Calculated properties

Ra2Am(BO3)2 [C2/m] was studied in r2SCAN meta-GGA, where its E_hull equals 4 meV per atom, its E_coh equals 6.04 eV per atom, its density of states at the Fermi level equals 0.06 per eV per atom, its unrenormalised electronic heat capacity coefficient equals 1.5 mJ/(mol K²), its volumetric mass density equals 7.89 g/cm^3 and its formation energy per atom including spin-orbit coupling equals -2.875 eV per atom.
A (100) surface slab of CaNiPN (about 7 Å thick (on the ordered crystal's own axes), with Ba for the outermost Ca) was studied in PBEsol+DMFT, where its electronic specific heat coefficient Cel/T equals 3.020 mJ/(mol K²).
V4Se7S [P3m1, No. 156] was studied in PBEsol+DMFT, where its electronic specific heat coefficient Cel/T equals 72.56 mJ/(mol K²).
K2CrPuS4 [P2/m, No. 10] was studied in r2SCAN meta-GGA, where its E_hull equals 78 meV per atom, its E_coh equals 4.08 eV per atom, its density of states at the Fermi level equals 0.04 per eV per atom, its unrenormalised electronic heat capacity coefficient equals 0.64 mJ/(mol K²), its volumetric mass density equals 4.35 g/cm^3 and its formation energy per atom including spin-orbit coupling equals -1.545 eV per atom.
Within r2SCAN meta-GGA, Mg4MnTa3N8 [R-3m, No. 166] is found to have an E_hull of 64 meV per atom, an E_coh of 5.70 eV per atom, a density of states at the Fermi level of 0.30 per eV per atom, an unrenormalised electronic heat capacity coefficient of 11.4 mJ/(mol K²), a volumetric mass density of 8.06 g/cm^3 and a formation energy per atom including spin-orbit coupling of -1.185 eV per atom.
Within r2SCAN+rVV10, Am2OCl8 [Immm, No. 71] is found to have an E_hull of 251 meV per atom, an E_coh of 3.25 eV per atom, a density of states at the Fermi level of 0.43 per eV per atom, an unrenormalised electronic heat capacity coefficient of 11.1 mJ/(mol K²), a volumetric mass density of 3.93 g/cm^3 and a formation energy per atom including spin-orbit coupling of -1.639 eV per atom.
HfNiBi [Pmma, No. 51] was studied in r2SCAN+rVV10, where its E_hull equals 0.0 meV per atom, its E_coh equals 5.11 eV per atom, its density of states at the Fermi level equals 0.51 per eV per atom, its unrenormalised electronic heat capacity coefficient equals 3.60 mJ/(mol K²), its volumetric mass density equals 11.33 g/cm^3 and its formation energy per atom including spin-orbit coupling equals -0.392 eV per atom.
SrNi2B2 [Cmcm, No. 63] was studied in r2SCAN meta-GGA, where its E_hull equals 0.0 meV per atom, its E_coh equals 5.09 eV per atom, its density of states at the Fermi level equals 0.34 per eV per atom, its unrenormalised electronic heat capacity coefficient equals 3.95 mJ/(mol K²) and its volumetric mass density equals 5.02 g/cm^3.
Within r2SCAN meta-GGA, CsMn(CN)3 [Fm-3m, No. 225] is found to have an E_hull of 95 meV per atom, an E_coh of 5.38 eV per atom, a density of states at the Fermi level of 0.20 per eV per atom, an unrenormalised electronic heat capacity coefficient of 3.68 mJ/(mol K²) and a volumetric mass density of 3.48 g/cm^3.
Within r2SCAN+rVV10, RbPdAs [C2/m, No. 12] is found to have an E_hull of 38 meV per atom, an E_coh of 3.27 eV per atom, a density of states at the Fermi level of 0.36 per eV per atom, an unrenormalised electronic heat capacity coefficient of 2.52 mJ/(mol K²) and a volumetric mass density of 5.66 g/cm^3.
The (100) surface of Co3Al2B2 [Cmmm] (5.8 Å film) was studied in PBEsol+DMFT, where its electronic specific heat coefficient Cel/T equals 29.470 mJ/(mol K²).
2H-niobium disulfide (NbS2) (-1% uniaxial strain along [11-20]) was studied in PBEsol+DMFT, where its electronic specific heat coefficient Cel/T equals 7.533 mJ/(mol K²). Measurements on unstrained NbS2 (2H, P63/mmc) find a Sommerfeld coefficient of 18 mJ/(mol K²) (approximate value).